formula & symmetry & method & resistivity of a square wire of width 8 nm at 300 K [micro-ohm cm] \\
\hline
trigonal LaKGe$_{4}$ & P$\bar{3}$m1 & PBEsol & 124.3 \\